[r2SCAN meta-GGA] TiCu₂S₄ (Imma, no. 74): nearest neighbours (Cu–S) = 2.26 Å, nearest neighbours (Ti–S) = 2.37 Å
[r2SCAN meta-GGA] NpGd₆O₁₂ (R3̄, no. 148): nearest neighbours (Np–O) = 2.07 Å, nearest neighbours (Gd–O) = 2.25 Å
[r2SCAN meta-GGA] HfCuNaTeSe₂ (Cmcm, no. 63): nearest neighbours (Cu–Se) = 2.40 Å, nearest neighbours (Cu–Te) = 2.58 Å, nearest neighbours (Hf–Se) = 2.69 Å, nearest neighbours (Na–Se) = 3.07 Å
[r2SCAN meta-GGA] pyrargyrite (Ag₃SbS₃): nearest neighbours (Ag–S) = 2.44 Å, nearest neighbours (Sb–S) = 2.47 Å
[r2SCAN meta-GGA] Sc6Zn5 (Immm): nearest neighbours (Sc–Zn) = 2.82 Å
[r2SCAN meta-GGA] PdAg8Au3 (P2/m): nearest neighbours (Ag–Ag) = 2.85 Å, nearest neighbours (Au–Au) = 2.86 Å, nearest neighbours (Pd–Ag) = 2.86 Å, nearest neighbours (Pd–Au) = 2.89 Å
[r2SCAN meta-GGA] Zn₄ZrSc (F4̄3m, no. 216): nearest neighbours (Zn–Zn) = 2.60 Å, nearest neighbours (Sc–Zn) = 3.05 Å, nearest neighbours (Zr–Zn) = 3.05 Å
[r2SCAN meta-GGA] ordered Mg₀.₃₇₅Zn₀.₆₂₅ (Cmmm, no. 65): nearest neighbours (Mg–Zn) = 2.77 Å, nearest neighbours (Zn–Zn) = 2.80 Å
[r²SCAN+U] BaMn(AsO4)2 (C2/m): nearest neighbours (As–O) = 1.66 Å, nearest neighbours (Mn–O) = 1.86 Å, nearest neighbours (Ba–O) = 2.75 Å
[r2SCAN meta-GGA] Pd₂Ni₂Hf₃As₄ (Pm, no. 6): nearest neighbours (Ni–As) = 2.34 Å, nearest neighbours (Pd–As) = 2.51 Å, nearest neighbours (Hf–As) = 2.64 Å
[r²SCAN+rVV10] GeAs₄Se₈ (F4̄3m, no. 216): nearest neighbours (Ge–Se) = 2.36 Å, nearest neighbours (As–Se) = 2.56 Å
[r2SCAN meta-GGA] Zn₆VMg (P4/mmm, no. 123): nearest neighbours (Mg–Zn) = 2.71 Å, nearest neighbours (V–Zn) = 2.71 Å, nearest neighbours (Zn–Zn) = 2.71 Å